First-principles data

formula & space group & theory & remark & result \\
\hline
CaLu$_{2}$O$_{4}$ & Pnma, no. 62 & r2SCAN+rVV10 & - & cell volume 362.9 Å³; number of formula units Z 4; volume per atom 12.96 Å³ \\
bcc Pd & - & DFT (PBEsol) & - & cell volume 29.44 Å³; number of atoms in the cell 2; volume per atom 14.72 Å³ \\
NiAsS & Pmn21 & SevenNet-l3i5 (machine-learned potential) & - & cell volume 95.60 Å³; number of atoms in the cell 6; volume per atom 15.93 Å³ \\
HfCu$_{2}$In & Fm-3m, no. 225 & PET-OMAD-S (machine-learned potential) & - & cell volume (Z = 4) 252.1 Å³ \\
PbMg$_{4}$Te$_{2}$SSe$_{2}$ & Cm, no. 8 & r2SCAN meta-GGA & - & cell volume (20 atoms) 483.3 Å³; volume per atom 24.16 Å³ \\
MgZnCd$_{5}$Te$_{7}$ & Cm, no. 8 & HSE06 hybrid DFT & - & cell volume 956.0 Å³; number of formula units Z 2 \\
Ba$_{6}$NiCu & P-31c, no. 163 & PET-OMat-S (machine-learned potential) & - & cell volume (16 atoms) 797.2 Å³ \\
SrMgNiGe$_{2}$ & I-4m2, no. 119 & r2SCAN meta-GGA & - & cell volume 198.3 Å³; number of atoms in the cell 10; volume per atom 19.83 Å³ \\
NiLiAs & F-43m, no. 216 & r2SCAN meta-GGA & - & cell volume 168.3 Å³; number of atoms in the cell 12 \\
Cd$_{3}$ZnS$_{4}$ & P-43m, no. 215 & PBEsol+U & - & cell volume 186.9 Å³; number of formula units Z 1 \\
Cd$_{3}$Zn$_{3}$S$_{2}$Te$_{4}$ & P3m1, no. 156 & DFT (PBEsol) & - & cell volume 333.9 Å³; number of formula units Z 1 \\
FeAu$_{4}$PdSb & P4/mmm, no. 123 & MACE-MPA-0 (machine-learned potential) & not the ground state & cell volume (Z = 1) 134.4 Å³ \\